formula	symmetry	system	functional	remark	result	experiment
monoclinic manganese metagermanate	-	non-spin-polarized	DFT (r2SCAN)	-	theoretical density 4.923 g/cm³; ⟨dNN⟩ 1.860 angstrom	MnGeO3 (orthopyroxene, Pbca): density 4.777 g/cm³ (calculated from lattice constants, X-ray diffraction)
3R-AgRhO2	-	missing Rh atom (VRh), optimal growth conditions for forming the defect	r2SCAN with HSE06 band edges	-	defect formation energy ΔHD,q (q = -3, EF = EV) 6.90 eV	-
calcite-type GaBO3	R-3c	temperature: 300	hybrid DFT (HSE06)	-	phonon thermal conductivity along c at 300 K from Boltzmann transport calculations with the HSE06 hybrid functional 15.89 W/(m·K)	-
In4Pb	C2/m	-	DFT-PBEsol	-	mean atomic volume 27 Å^3/atom	-
La2Si2O7(011) [P21/c]/GaAs(110) [F-43m] interface	-	-	r2SCAN+rVV10	-	work of separation 0.614 J/m²; shortest film–substrate distance 1.98 angstrom; interface dipole potential step ΔV -1.19 eV	-
BaCaAu2P2	P-3m1	-	DFT (r2SCAN)	-	η of the EFG at P 0.00	-
Y4Ti2Nb2O15	Imm2	-	DFT (r2SCAN)	-	largest purely electronic Pockels coefficient rel 1.44 pm/V	-
MnAl3Sb3Se	Pmm2	-	hybrid DFT (HSE06)	-	maximum local magnetic moment 4.42 Bohr magnetons; magnetic polarization J 0.00 T; energy of the lowest non-ferromagnetic order relative to the ferromagnetic state -17 meV per magnetic atom	-
melt-quenched amorphous IZO (Zn:In = 65:35)	-	-	r2SCAN+rVV10	a learned potential made the glass	density (d) 6.178 g/cm³; elastic modulus 96.169 GPa; mean cationic coordination number ⟨CN⟩ 4.629; bond length (mean) 2.055 angstrom; formation energy E_f -1.628 eV per atom	-
Ni4PdSe8	C2/m	-	DFT (r2SCAN)	-	elastic stiffness C46 -4.1 GPa	-
Y2TiN2	C2	-	DFT (r2SCAN)	-	ΔEf -1.6 eV per atom	-
anatase HfO2	I41/amd	at 12 GPa	DFT-PBEsol	-	lowest ω_opt(Γ) (< 0 if imaginary) 107.6 cm^-1	-
Hf2AuZn16	R3m	-	DFT (r2SCAN)	-	CIE 1976 lightness 79; color coordinate a* 1; colour coordinate b* -1; C*ab 1	-
Tl6SnBr8	R-3	-	r2SCAN+rVV10 shifted to the HSE06 gap	-	direct optical absorption onset E_onset at 1 μm⁻¹ 3.28 eV; calculated absorption threshold measured from the band-gap energy 0.04 eV; direct optical absorption onset E_onset at 10 μm⁻¹ 3.37 eV; α_dir(589 nm) 0.00 per μm; ideal PCE at 0.5 μm absorber thickness (direct transitions only) 2.3 %	-
La4Ni2Ru	I-42d	(001) surface, no spin	r2SCAN+rVV10	-	WF 2.6 eV	-
FePt5	P4/mmm	-	r2SCAN+SOC	-	magnetic moment 0.7 μB/atom	-